DFT results

According to r2SCAN, SrIn2Ga2 in I4/mmm has a number of electrons in occupied 4p states per Ga atom of 2.5 and a mean energy of the filled gallium 4p states measured from the Fermi level of -3.16 eV.
At the r2SCAN+rVV10 level, Cl8H2HgPu in P-1 shows an electric field gradient (EFG) V_zz at hydrogen nuclei of 1.86 ×10²¹ V/m², a quadrupole asymmetry parameter for hydrogen of 0.05, an absolute value of the nuclear quadrupole coupling constant of hydrogen of 0.129 MHz and a highest zero-field quadrupole resonance frequency of the H nuclei of 0.098 MHz.